Simulation summary

Ba<sub>2</sub>AuTl [Cmcm, no. 63]; DFT (r2SCAN); unit-cell volume: 561.0 Å³; number of formula units Z: 4
Hf2MnRu [Fm-3m]; revTPSS; unit cell volume: 254.0 Å³; number of formula units Z: 4; volume per atom: 15.87 Å³
Co7AuIn4 [P2/m]; MACE-MPA-0 (machine-learned potential); unit cell volume (Z = 1): 173.8 Å³
MoAlGe [P3<sub>2</sub>12, no. 153]; DFT (r2SCAN); volume of the unit cell (9 atoms): 134.3 Å³
AuSeBr [P-1, no. 2]; r²SCAN+D3(BJ); cell volume: 165.2 Å³; number of formula units Z: 2
Cd<sub>2</sub>MgZnTe<sub>4</sub> [I-4, no. 82]; PET-MAD-S 1.6+D3(BJ) (machine-learned potential); conventional cell volume: 517.8 Å³; number of formula units Z: 2
NaBaTiBiO6 [F-43m]; DFT (r2SCAN); unit cell volume: 530.6 Å³; number of atoms in the cell: 40; volume per atom: 13.26 Å³
CaSb [P6<sub>3</sub>/mmc, no. 194]; LAK (remark: doubtful: the k-mesh, or the interpolation on it, may be too coarse); volume of the conventional unit cell: 135.6 Å³; number of formula units Z: 2; volume per atom: 33.89 Å³
BaLaRhTiO6 [P21/m]; DFT (r2SCAN); unit cell volume (Z = 2): 249.8 Å³
IrBiTe [P213]; DFT (r2SCAN); unit cell volume: 283.2 Å³; number of atoms in the cell: 12
Pd<sub>2</sub>Au<sub>7</sub> [P-31m, no. 162]; rMS-RPBEl; cell volume: 149.0 Å³; number of atoms in the cell: 9
K<sub>6</sub>GaBi<sub>3</sub> [P2<sub>1</sub>/m, no. 11]; r²SCAN+rVV10; unit-cell volume: 758.4 Å³; number of atoms in the cell: 20; volume per atom: 37.92 Å³
SnZrBr<sub>6</sub> [C2/m, no. 12]; HSE06+D3; cell volume: 552.3 Å³; number of formula units Z: 2
Ca<sub>4</sub>LaO(BO<sub>3</sub>)<sub>3</sub> [Cm, no. 8]; DFT (PBEsol); unit cell volume (36 atoms): 458.3 Å³
TiIrGe [Ima2, no. 46]; DFT (r2SCAN); volume of the conventional unit cell: 543.6 Å³; number of atoms in the cell: 36; volume per atom: 15.10 Å³
C<sub>16</sub>H<sub>21</sub>BrO [P2<sub>1</sub>, no. 4]; r²SCAN+rVV10; unit-cell volume: 700.4 Å³; number of atoms in the cell: 78
zircon-type TbCrO<sub>4</sub>; r²SCAN+rVV10; unit cell volume (24 atoms): 316.1 Å³; volume per atom: 13.17 Å³
Cu2ZnSnS4 [I-42m]; DFT (PBE); unit cell volume (16 atoms): 327.2 Å³
Pt<sub>7</sub>In<sub>3</sub> [C2/m, no. 12]; DFT (PBEsol); conventional cell volume: 324.6 Å³; number of formula units Z: 2
Sn5SSeTe3 [I4mm]; DFT (PBE); unit cell volume: 615.4 Å³; number of formula units Z: 2
LaAu [Cmcm]; DFT (r2SCAN); unit cell volume (8 atoms): 221.8 Å³; volume per atom: 27.72 Å³
SnBiS [C2/m]; vdW-DF-cx; volume of the unit cell: 360.5 Å³; number of formula units Z: 4
InTe<sub>2</sub> [Cmce, no. 64]; r²SCAN+rVV10; conventional cell volume (Z = 32): 3465 Å³; volume per atom: 36.09 Å³
ScO2 [C2/m]; DFT (LDA); unit cell volume (12 atoms): 121.6 Å³
Ta<sub>4</sub>TiRu<sub>7</sub> [P3m1, no. 156]; DFT (PBEsol); unit cell volume: 184.8 Å³; number of atoms in the cell: 12
TcOsAl2 [Fm-3m]; DFT (r2SCAN); unit cell volume (16 atoms): 218.7 Å³
Li4V2O7 [P1]; r²SCAN+U; conventional cell volume: 150.8 Å³; number of formula units Z: 1; volume per atom: 11.60 Å³
Si-III; r²SCAN+rVV10; cell volume: 291.5 Å³; number of atoms in the cell: 16; volume per atom: 18.22 Å³
CdZnHg<sub>2</sub>STe<sub>3</sub> [Amm2, no. 38]; vdW-DF2; conventional cell volume: 565.4 Å³; number of formula units Z: 2
Sr<sub>2</sub>Ca<sub>2</sub>Mg<sub>2</sub>P<sub>2</sub>BiSb [Cm, no. 8]; r²SCAN+SOC; unit-cell volume (Z = 2): 579.8 Å³
Cs2AgIrCl6 [Fm-3m]; hybrid DFT (HSE06); unit-cell volume (40 atoms): 1094 Å³; volume per atom: 27.35 Å³
C<sub>13</sub>H<sub>12</sub>N<sub>4</sub>O<sub>2</sub> [P-1, no. 2]; r²SCAN+rVV10; conventional cell volume: 568.5 Å³; number of atoms in the cell: 62